Calculated properties

Q: What does HSE06 hybrid DFT give for Pb2CdTeSe2 (C2)?
A: The volume of the unit cell (Z = 2) is 349.0 Å³ and the volume per atom is 29.08 Å³.

Task: estimate the GGA-PBE result for ZnCdO₂ (P3m1).
Answer: volume of the unit cell 57.90 Å³ and number of formula units Z 1

Task: estimate the r2SCAN meta-GGA result for SrZnC₂O₆ (R3̄).
Answer: volume of the unit cell (hexagonal axes, 30 atoms) 346.8 Å³

Q: What does GGA-PBEsol give for Ti2Fe3Pt3 (Pmmm) (remark: doubtful)?
A: The volume of the unit cell (8 atoms) is 107.0 Å³ and the volume per atom is 13.38 Å³.